ScPtPdZn in I-4m2 was studied in DFT-r2SCAN, where its unit cell volume equals 124.9 Å³ and its number of formula units Z equals 2.

Within DFT-r2SCAN, CaPa(PO4)2 in P-1 is found to have a unit cell volume (24 atoms) of 283.7 Å³ and a volume per atom of 11.82 Å³.

Within vdW-DF, ZrNb in P21/m is found to have a cell volume V of 84.45 Å³ and a number of formula units Z of 2.

YZrPt6 in Fm-3m was studied in DFT-r2SCAN, where its unit cell volume (Z = 4) equals 533.8 Å³ and its volume per atom equals 16.68 Å³.

ordered In0.125Ga0.375Al0.5As in R3m was studied in GFN1-xTB (tight binding), where its unit cell volume (hexagonal axes, 48 atoms) equals 1099 Å³.

ScAlN2 in P3m1 was studied in DFT-r2SCAN, where its unit cell volume equals 49.58 Å³, its number of formula units Z equals 1 and its volume per atom equals 12.40 Å³.

Within HSE06+D3, Sb2Te5O16F8 in P1 is found to have a unit cell volume of 375.1 Å³ and a number of formula units Z of 1.

Within PBEsol+D3(BJ), Al5P3As2 in R3m is found to have a unit-cell volume (hexagonal axes) of 635.2 Å³ and a number of formula units Z of 3.

Within MACE-MPA-0 (machine-learned potential), RuCo2Rh6 in Immm is found to have a unit cell volume (18 atoms) of 245.2 Å³ and a volume per atom of 13.62 Å³.

Within DFT-PBEsol, La3Ni10H17 in P-31m is found to have a volume of the unit cell (Z = 1) of 256.5 Å³ and a volume per atom of 8.550 Å³.

Within SevenNet-l3i5 (machine-learned potential), ordered W0.6Mo0.4 in R-3m is found to have a conventional cell volume (hexagonal axes) of 241.7 Å³ and a number of atoms in the cell of 15.

Within DFT-r2SCAN, Ni2Pd2Pt5 in I4/mmm is found to have a unit cell volume (18 atoms) of 256.7 Å³.

Within r2SCAN+U, BaNiO3 in Pnma is found to have a volume of the conventional unit cell (20 atoms) of 265.0 Å³ and a volume per atom of 13.25 Å³.

Within DFT-r2SCAN, HfTiMoAg in P4mm is found to have a volume of the unit cell of 70.93 Å³ and a number of atoms in the cell of 4.

Within r2SCANh, CaMg3S4 in Pmn21 is found to have a cell volume (Z = 2) of 390.6 Å³.

Within PET-OMATPES (a learned potential that was trained on r2SCAN), at its own relaxed structure and not DFT's, VCo3 in P63/mmc is found to have a volume of the conventional unit cell of 252.5 Å³, a number of formula units Z of 6 and a volume per atom of 10.52 Å³.

Within revPBE+D3(BJ), AuIn in P4/mmm is found to have a volume of the unit cell of 39.78 Å³, a number of atoms in the cell of 2 and a volume per atom of 19.89 Å³.

NdNiSi2 in Cmcm was studied in DFT-r2SCAN, where its volume of the unit cell equals 274.7 Å³, its number of atoms in the cell equals 16 and its volume per atom equals 17.17 Å³.

full-Heusler MnRu2Si was studied in DFT-PBEsol (remark: not the ground state), where its volume of the unit cell (Z = 4) equals 199.9 Å³ and its volume per atom equals 12.49 Å³.

Within DFT-r2SCAN, Sr2MgGe2O7 melilite is found to have a cell volume (Z = 2) of 356.2 Å³ and a volume per atom of 14.84 Å³.

Within r2SCAN+rVV10, K3SbSe4 in Cmc21 is found to have a volume of the unit cell of 1005 Å³, a number of formula units Z of 4 and a volume per atom of 31.42 Å³.

CaRuO4 in Pbcn was studied in DFT-r2SCAN, where its unit cell volume equals 315.6 Å³ and its number of atoms in the cell equals 24.

Within DFT-r2SCAN, Al4SbP3 in Amm2 is found to have a unit cell volume of 360.6 Å³ and a number of formula units Z of 2.

BaO in P42/mnm was studied in DFT-PBEsol, where its unit cell volume equals 210.6 Å³ and its number of atoms in the cell equals 8.

Within DFT-r2SCAN, Ti2NbMo2 in I4/mmm is found to have a cell volume of 164.7 Å³ and a number of atoms in the cell of 10.

BaLu2S4 in Cmcm was studied in r2SCAN+rVV10, where its unit cell volume (Z = 4) equals 681.2 Å³.

TaMoCo6 in Pmm2 was studied in DFT-r2SCAN, where its unit cell volume (8 atoms) equals 96.80 Å³ and its volume per atom equals 12.10 Å³.

Within PET-OMat-S (machine-learned potential), InCrBr3 in P21/c is found to have a conventional cell volume (20 atoms) of 636.5 Å³.

Within DFT-r2SCAN, Hf2ZrCN in R3m is found to have a conventional cell volume (hexagonal axes) of 220.7 Å³, a number of atoms in the cell of 15 and a volume per atom of 14.72 Å³.

Within Tersoff (force field), Ge in P43212 is found to have a conventional cell volume (12 atoms) of 261.4 Å³ and a volume per atom of 21.78 Å³.

ThCoAu in P63/mmc was studied in PET-OMat-S (machine-learned potential), where its unit cell volume equals 127.3 Å³, its number of atoms in the cell equals 6 and its volume per atom equals 21.21 Å³.

GeSi9 in R3m was studied in GFN1-xTB (tight binding), where its conventional cell volume (hexagonal axes) equals 665.5 Å³ and its number of formula units Z equals 3.